Within PET-OMAD-S+D3(BJ) (machine-learned potential), HTe$_2$Y [P2$_1$/m] is found to have a conventional cell volume of 208.6 Å³ and a number of atoms in the cell of 8.
Within PBE+U, C$_2$EuW [Pnma] is found to have a volume of the unit cell of 235.5 Å³ and a number of formula units Z of 4.
AgCl$_2$Li [R-3m] was studied in DFT (PBE), where its unit cell volume (hexagonal axes) equals 237.3 Å³ and its number of atoms in the cell equals 12.
In$_3$S$_6$Sc [I4$_1$/amd] was studied in r2SCAN+rVV10, where its unit-cell volume (80 atoms) equals 1870 Å³.
Within HSE06 hybrid DFT, TlLuO2 [R-3m] is found to have a cell volume V (hexagonal axes, 12 atoms) of 195.4 Å³ and a volume per atom of 16.28 Å³.
KZn(SO4)Br [P4/n] was studied in r2SCAN meta-GGA, where its unit cell volume (16 atoms) equals 275.7 Å³.
Within rev-vdW-DF2, ordered SnReSe$_{2.5}$Te$_{1.5}$ [P3m1] is found to have a volume of the conventional unit cell of 300.1 Å³ and a number of atoms in the cell of 12.
Within PET-OMAD-S (machine-learned potential), GePbS$_6$Sn$_4$ [C2/m] is found to have a cell volume V of 557.5 Å³, a number of formula units Z of 2 and a volume per atom of 23.23 Å³.
Hg2GeTe4 [I-4] was studied in r2SCAN+rVV10, where its unit cell volume equals 455.8 Å³ and its number of formula units Z equals 2.
CsGa6 [Pm-3m] was studied in SevenNet-l3i5 (machine-learned potential), where its volume of the unit cell equals 242.9 Å³ and its number of formula units Z equals 1.
Within DFT (PBEsol), rock-salt CHf is found to have a volume of the unit cell (Z = 4) of 97.92 Å³.
Within DFT (PBEsol), LuNbO$_4$ [P2/c] is found to have a unit cell volume (Z = 2) of 140.0 Å³.
Within r2SCAN meta-GGA, B$_8$Ni [P-1] is found to have a conventional cell volume of 535.7 Å³ and a number of formula units Z of 8.
Within DFT-LDA, Cl$_2$HK [I4/mcm] is found to have a cell volume of 338.7 Å³ and a number of formula units Z of 4.
Within MACE-MPA-0 (machine-learned potential), K2PdNiH6 [P-3m1] is found to have a cell volume V (Z = 1) of 135.0 Å³.
ordered In$_{0.25}$Ga$_{0.75}$As$_{0.25}$Sb$_{0.75}$ [Cm] was studied in HSE06 hybrid DFT, where its unit cell volume (16 atoms) equals 373.2 Å³ and its volume per atom equals 23.33 Å³.